Simulation summary

We ran r2SCAN+D3(BJ) on HfZrTiSe₆ (P312) (at 1.5 gigapascals) and found that its minimum optical phonon frequency ω_min at the Γ point (imaginary modes negative) is 62.96 cm⁻¹.
When Zn₃Al (C2/m) ((010) in-plane biaxial strain of +2%, no out-of-plane cell relaxation) is calculated with HISS, the minimum optical phonon frequency ω_min at the Γ point (imaginary modes negative) is 72.99 cm⁻¹.
We ran DFT (PBEsol) on Ga5AlP2Sb4 (P3m1) and found that its minimum optical phonon frequency ω_min at the Γ point (imaginary modes negative) is 30.85 cm⁻¹.
We ran HSE06 hybrid DFT on MgNiTh₂N₄ (Pmm2) and found that its minimum optical phonon frequency ω_min at the Γ point (imaginary modes negative) is 49.37 cm⁻¹.
We ran N12 on Cu₂InGaTe₄ (I4̄2m) (biaxially strained by +1% in the (001) plane) and found that its minimum optical phonon frequency ω_min at the Γ point (imaginary modes negative) is 51.60 cm⁻¹.
When La₂YGe (P4/mmm) is calculated with DFT (PBEsol), the minimum optical phonon frequency ω_min at the Γ point (imaginary modes negative) is 56.39 cm⁻¹.
When ordered Mg₀.₂₅Zn₀.₇₅O (P4̄3m) is calculated with MACE-MPA-0 (machine-learned potential), the minimum optical phonon frequency ω_min at the Γ point (imaginary modes negative) is 125.6 cm⁻¹.
When Lu3YO (Pm-3m) (at 0.5 GPa) is calculated with optB88-vdW, the minimum optical phonon frequency ω_min at the Γ point (imaginary modes negative) is 99.77 cm⁻¹.
We ran HSE06 hybrid DFT on CaPdSn (P4/nmm) and found that its minimum optical phonon frequency ω_min at the Γ point (imaginary modes negative) is 43.46 cm⁻¹.
We ran DFT (PBEsol) on ordered Cd₀.₆Hg₀.₄Se (R3m) (biaxially strained by -0.5% in the (101̄0) plane) and found that its minimum optical phonon frequency ω_min at the Γ point (imaginary modes negative) is 17.77 cm⁻¹.
When LiTaSe₃ (R3c) is calculated with MACE-MPA-0 (machine-learned potential) (remark: doubtful: the cells may differ in a second way, such as a distortion that only some of them made, so their differences needn't come from the stated change), the minimum optical phonon frequency ω_min at the Γ point (imaginary modes negative) is 28.99 cm⁻¹.
We ran DFT (PBEsol) on CaGaAlSe₂S₂ (P2₁) (biaxially strained by +0.8% in the (010) plane) and found that its minimum optical phonon frequency ω_min at the Γ point (imaginary modes negative) is 10.89 cm⁻¹.
When Ti₂Ge (I4/mcm) (lattice fixed to that of Hf₂Ge) is calculated with DFT (PBEsol), the minimum optical phonon frequency ω_min at the Γ point (imaginary modes negative) is 86.86 cm⁻¹.
We ran SevenNet-0 (machine-learned potential) on Cs₄RbAuO₂Te (P4/mmm) and found that its minimum optical phonon frequency ω_min at the Γ point (imaginary modes negative) is 26.25 cm⁻¹.
We ran DFT (PBEsol) on MnNiSi4 (P4/mmm) and found that its minimum optical phonon frequency ω_min at the Γ point (imaginary modes negative) is 91.41 cm⁻¹.
We ran DFT (PBEsol) on ordered Mg₀.₅Cd₀.₅Te (Pmc2₁) and found that its minimum optical phonon frequency ω_min at the Γ point (imaginary modes negative) is 27.11 cm⁻¹, its κl,avg (300 K) is 3.873 W/m-K and its Tr(κL)/3 at 300 K with zero isotopic mass variance is 3.936 W/m-K.
When Ni7Ag (Fmm2) is calculated with PET-OMat-S (machine-learned potential), the minimum optical phonon frequency ω_min at the Γ point (imaginary modes negative) is 97.75 cm⁻¹.
We ran HSEsol on K₄Sr₄AsPBi₂ (I4mm) and found that its minimum optical phonon frequency ω_min at the Γ point (imaginary modes negative) is -27.96 cm⁻¹.
We ran DFT (PBEsol) on BaAg₂Si₂ (I4/mmm) (biaxially strained by -2% in the (110) plane) and found that its minimum optical phonon frequency ω_min at the Γ point (imaginary modes negative) is 67.03 cm⁻¹.
We ran DFT (PBEsol) on Li₂ZnBr₄ (P4̄2m) and found that its minimum optical phonon frequency ω_min at the Γ point (imaginary modes negative) is 47.57 cm⁻¹, its average high-frequency dielectric constant is 3.173, its long-wavelength refractive index n∞ averaged over polarisation directions is 1.781 and its Δn (ne − no) is 0.004.
We ran DFT (PBEsol) on LaCoSi (P4/nmm) and found that its minimum optical phonon frequency ω_min at the Γ point (imaginary modes negative) is 100.1 cm⁻¹.
We ran r2SCAN meta-GGA on MgHfPtZn (F-43m) (-0.75% biaxial strain in the (001) plane) and found that its minimum optical phonon frequency ω_min at the Γ point (imaginary modes negative) is 95.78 cm⁻¹.
We ran DFT (PBEsol) on K2CsOBr (P4/mmm) and found that its minimum optical phonon frequency ω_min at the Γ point (imaginary modes negative) is -36.96 cm⁻¹.
When Mg₄HgSSe₄ (R3m) is calculated with DFT (PBEsol), the minimum optical phonon frequency ω_min at the Γ point (imaginary modes negative) is 21.57 cm⁻¹.